Calculated properties

Formula; Space group; Case; Functional; Result
SrAgTeF; No. 129; (101) face, top layer Sr, then AgF, from the bulk band edges; DFT-HSE06; surface electron affinity 1.45 eV
vertical PtSe₂/antimonene heterostructure of monolayers; -; -; r²SCAN+rVV10 with HSE06 band edges; electron barrier from the lower sheet into the upper -0.580 eV